Crystal, Space group, Case, Method, Result, observed
germanium(IV) sulfide (GeS2), "P42/nmc, tetragonal", -, TASK, onset of strong absorption (10 per μm) 4.303 eV; reflectance at 589 nm 17.30 %; refractive index at 589 nm 2.425; extinction coefficient at 589 nm 0.000; refractive index at 193 nm 2.815; extinction coefficient at 193 nm 2.050, GeS2 (amorphous): refractive index 2.2 (at 589 nm)
Mg2SnGeO6, C2/m, 1 + 1 superlattice, DFT (PBEsol), onset of strong absorption (10 per μm) 3.992 eV; reflectance at 589 nm 13.32 %; refractive index at 589 nm 2.149; extinction coefficient at 589 nm 0.000; refractive index at 193 nm 2.343; extinction coefficient at 193 nm 0.506, -
Tl3WO3F3, "R3, rhombohedral", -, r²SCANh, onset of strong absorption (10 per μm) 4.614 eV; reflectance at 589 nm 12.22 %; refractive index at 589 nm 2.075; extinction coefficient at 589 nm 0.000; refractive index at 193 nm 2.083; extinction coefficient at 193 nm 1.282, -
PbS3 (lead sulfide), "P21/m, monoclinic", at 1.5 GPa, r²SCAN+rVV10, onset of strong absorption (10 per μm) 1.118 eV; reflectance at 589 nm 44.87 %; refractive index at 589 nm 3.298; extinction coefficient at 589 nm 2.335; refractive index at 193 nm 1.684; extinction coefficient at 193 nm 1.728, -
MgHgGe2P4, "I-4, tetragonal", +2.4% uniaxial strain along [001], LAK, onset of strong absorption (10 per μm) 2.397 eV; reflectance at 589 nm 34.00 %; refractive index at 589 nm 3.790; extinction coefficient at 589 nm 0.162; refractive index at 193 nm 1.737; extinction coefficient at 193 nm 2.337, -
PbTiAs2O8, C2/m, -, DFT (PBEsol), onset of strong absorption (10 per μm) 2.921 eV; reflectance at 589 nm 16.64 %; refractive index at 589 nm 2.378; extinction coefficient at 589 nm 0.000; refractive index at 193 nm 1.828; extinction coefficient at 193 nm 1.156, -
CaCdMo2O8 (calcium cadmium molybdenum oxide), "I-4, tetragonal", on the lattice of SrCaMo2O8, DFT (r2SCAN), onset of strong absorption (10 per μm) 4.137 eV; reflectance at 589 nm 14.99 %; refractive index at 589 nm 2.264; extinction coefficient at 589 nm 0.000; refractive index at 193 nm 2.301; extinction coefficient at 193 nm 0.694, -
K2Li2TiSe4, C222, -, DFT (r2SCAN), onset of strong absorption (10 per μm) 2.748 eV; reflectance at 589 nm 18.31 %; refractive index at 589 nm 2.496; extinction coefficient at 589 nm 0.013; refractive index at 193 nm 2.121; extinction coefficient at 193 nm 0.843, -
Ga4Al4P5As3, "Pmm2, orthorhombic", at 8 GPa, mBJ, onset of strong absorption (10 per μm) 3.646 eV; reflectance at 589 nm 25.47 %; refractive index at 589 nm 3.038; extinction coefficient at 589 nm 0.001; refractive index at 193 nm 2.000, -
LiCa2NS, "P4/mmm, tetragonal", -, DFT (r2SCAN), onset of strong absorption (10 per μm) 3.062 eV; reflectance at 589 nm 18.67 %; refractive index at 589 nm 2.519; extinction coefficient at 589 nm 0.074; refractive index at 193 nm 1.933; extinction coefficient at 193 nm 1.334, -
triclinic CaGe2O5, -, -, DFT (r2SCAN), onset of strong absorption (10 per μm) 5.035 eV; reflectance at 589 nm 9.763 %; refractive index at 589 nm 1.909; extinction coefficient at 589 nm 0.000; refractive index at 193 nm 2.176; extinction coefficient at 193 nm 0.377, -
K2Sn2O5 (potassium tin oxide), "C2/m, monoclinic", -, B3LYP, onset of strong absorption (10 per μm) 4.463 eV; reflectance at 589 nm 7.426 %; refractive index at 589 nm 1.749; extinction coefficient at 589 nm 0.000; refractive index at 193 nm 1.847; extinction coefficient at 193 nm 0.452, -
TiGeO4, P-421m, 2 + 2 superlattice, DFT (r2SCAN), onset of strong absorption (10 per μm) 3.383 eV; reflectance at 589 nm 18.45 %; extinction coefficient at 589 nm 0.000; refractive index at 193 nm 2.154, -
Ga3AlSe3S, "P3m1, trigonal", at 4.5 GPa, r²SCAN+D3(BJ), onset of strong absorption (10 per μm) 3.180 eV; reflectance at 589 nm 25.39 %; refractive index at 589 nm 3.031; extinction coefficient at 589 nm 0.038; refractive index at 193 nm 2.108; extinction coefficient at 193 nm 2.439, -
β-beryllia, -, -, TM, onset of strong absorption (10 per μm) 7.936 eV; reflectance at 589 nm 7.210 %; refractive index at 589 nm 1.734; extinction coefficient at 589 nm 0.000; refractive index at 193 nm 1.917; extinction coefficient at 193 nm 0.000, "BeO (hexagonal, P63mc): refractive index 1.719 (293 K)"
carbon monoxide (CO), "Pnma, orthorhombic", at 0.5 GPa, GW (G₀W₀@HSE06), onset of strong absorption (10 per μm) 11.65 eV; extinction coefficient at 589 nm 0.000, -
Sr2CuInO3S, "P4/nmm, tetragonal", -, SG4, onset of strong absorption (10 per μm) 2.741 eV; reflectance at 589 nm 19.93 %; refractive index at 589 nm 2.604; extinction coefficient at 589 nm 0.138; refractive index at 193 nm 2.573; extinction coefficient at 193 nm 1.337, -